Simulation summary

r²SCAN run on BaGdF5 (barium gadolinium fluoride) (C2/c) finished: mean local plus induced spin moment per Gd atom = 7 μ_B
r²SCAN+U+rVV10 run on Tl3CoCl5 (I4/mcm) finished: mean local plus induced spin moment per Co atom = 3 μ_B
r²SCAN run on MgCoIrAl (F-43m) finished: mean local plus induced spin moment per Co atom = 0.91 μ_B
r²SCAN+U run on Ba2AgNi3F12 (C2/m) finished: mean local plus induced spin moment per Ag atom = 1 μ_B
r²SCAN+U+rVV10 run on Rb2CrBrCl3 (Aea2) finished: mean local plus induced spin moment per Cr atom = 4 μ_B
r²SCAN run on MgFe2O4 (Cmcm) finished: mean local plus induced spin moment per Fe atom = 4.8 μ_B
r²SCAN+U+rVV10 run on Ti3SeCl7 (P3) finished: mean local plus induced spin moment per Ti atom = 1 μ_B
r²SCAN+U run on Sr2AcCoO5 (I4/mcm) finished: mean local plus induced spin moment per Co atom = 4 μ_B
r²SCAN run on Sr2CaCu2O4Cl2 (I4/mmm) finished: mean local plus induced spin moment per Cu atom = 0.59 μ_B
r²SCAN run on Mn2FeAl (P4mm) finished: mean local plus induced spin moment per Fe atom = 2.63 μ_B
r²SCAN run on La3MnGaS7 (P63) finished: mean local plus induced spin moment per Mn atom = 4.91 μ_B
r²SCAN run on RbCoTiSe3 (P2_1/m) finished: mean local plus induced spin moment per Co atom = 1.77 μ_B
r²SCAN run on SrCaMn2O6 (I-42m) finished: mean local plus induced spin moment per Mn atom = 2.91 μ_B
r²SCAN run on spinel manganese thiochromite (Fd-3m) finished: mean local plus induced spin moment per Mn atom = 5 μ_B, mean local plus induced spin moment per Cr atom = 3 μ_B
r²SCAN+rVV10 run on Ru(HF2)F3 (C2/c) finished: mean local plus induced spin moment per Ru atom = 2 μ_B
r²SCAN run on AgP2O6 (Cmcm) finished: mean local plus induced spin moment per Ag atom = 0.90 μ_B
r²SCAN+U run on CaCo(AsO4)F (C2/c) finished: mean local plus induced spin moment per Co atom = 3 μ_B
r²SCAN run on La3NiAl2O9 (P-3m1) finished: mean local plus induced spin moment per Ni atom = 1 μ_B
r²SCAN run on SrPd2F11 (I4/mcm) finished: mean local plus induced spin moment per Pd atom = 0.49 μ_B
r²SCAN+U+rVV10 run on Cs2Hg2NiBr8 (P-1) finished: mean local plus induced spin moment per Ni atom = 2 μ_B
r²SCAN run on Rb2NaNiCl6 (P-3m1) finished: mean local plus induced spin moment per Ni atom = 1 μ_B
r²SCAN run on Mn3Fe (Cmcm) finished: mean local plus induced spin moment per Fe atom = 2.28 μ_B
r²SCAN run on Co3Rh4O12 (Im-3) finished: mean local plus induced spin moment per Co atom = 1.95 μ_B
r²SCAN run on Na3NiRh3O8 (R-3m) finished: mean local plus induced spin moment per Ni atom = 1.27 μ_B, mean local plus induced spin moment per Rh atom = 0.43 μ_B